Calculated properties

[r2SCAN with HSE06 band edges] ordered GaAs0.75P0.25 (P-43m), P-on-Ga antisite defect (P_{Ga}): zero-phonon line (ZPL) for hole capture at q = 0 = 0.96 eV, lattice relaxation energy for hole capture by the 0 charge state = 1.24 eV, mean phonon energy ħω for hole capture at q = 0 = 9 meV, lower bound on the HR factor for hole capture at charge 0 = 143.6, ΔEb (classical, nonradiative hole capture, q = 0) = 0.02 eV
[r2SCAN+rVV10 with HSE06 band edges] Ca6Bi2AsP (P21/c), O on Bi's site: zero-phonon line (ZPL) for hole capture at q = 0 = 1.04 eV, lattice relaxation energy for hole capture by the 0 charge state = 0.54 eV, mean phonon energy ħω for hole capture at q = 0 = 23 meV, lower bound on the HR factor for hole capture at charge 0 = 23.8, ΔEb (classical, nonradiative hole capture, q = 0) = 0.12 eV, emission peak energy for radiative hole capture in charge state 0 = 0.50 eV
[r2SCAN with HSE06 band edges] SrSeO3 (P21/m), Y atom occupying a Sr lattice site (Y_{Sr}): zero-phonon line (ZPL) for hole capture at q = 0 = 3.48 eV, lattice relaxation energy for hole capture by the 0 charge state = 2.09 eV, mean phonon energy ħω for hole capture at q = 0 = 43 meV, lower bound on the HR factor for hole capture at charge 0 = 48.2, ΔEb (classical, nonradiative hole capture, q = 0) = 0.23 eV, emission peak energy for radiative hole capture in charge state 0 = 1.39 eV
[r2SCAN with HSE06 band edges] zinc indium gallium oxide (ZnInGaO4) (R3m), Ti atom occupying an In lattice site (Ti_{In}) (remark: further charges may be stable): zero-phonon line (ZPL) for hole capture at q = 0 = 2.80 eV, lattice relaxation energy for hole capture by the 0 charge state = 0.75 eV, mean phonon energy ħω for hole capture at q = 0 = 65 meV, lower bound on the HR factor for hole capture at charge 0 = 11.7, ΔEb (classical, nonradiative hole capture, q = 0) = 1.39 eV, emission peak energy for radiative hole capture in charge state 0 = 2.05 eV
[r2SCAN+rVV10 with HSE06 band edges] InBr3 (R-3), In vacancy: no-phonon line energy for electron trapping by the defect in charge state 0 = 2.00 eV, dFC (electron capture, initial charge state 0) = 0.92 eV, PL peak position for radiative electron capture by the 0 charge state = 1.08 eV, photoluminescence linewidth at 300 K for recombination of a conduction-band electron with the defect in charge state 0 = 0.52 eV
[r2SCAN+rVV10 with HSE06 band edges] calcium bismuth fluoride (Ca2BiF) (P21/c), Bi self-interstitial (Bi_{i}): no-phonon line energy for electron trapping by the defect in charge state 0 = 0.96 eV, dFC (electron capture, initial charge state 0) = 0.69 eV
[r2SCAN with HSE06 band edges] AlSnSbO6 (P-31c), Dy on Sn's site (remark: further charges may be stable): no-phonon line energy for electron trapping by the defect in charge state 0 = 2.39 eV, dFC (electron capture, initial charge state 0) = 1.05 eV, mean phonon energy Eph for capture of an electron by the 0 charge state = 62 meV, lower-bound Huang-Rhys factor for capture of an electron by the defect with charge 0 = 17.1, classical electron capture barrier for charge state 0 = 0.42 eV, PL peak position for radiative electron capture by the 0 charge state = 1.33 eV
[r2SCAN with HSE06 band edges] scheelite-type ZrSiO4, N atom occupying an O lattice site (N_{O}) (remark: further charges may be stable): no-phonon line energy for electron trapping by the defect in charge state 0 = 3.42 eV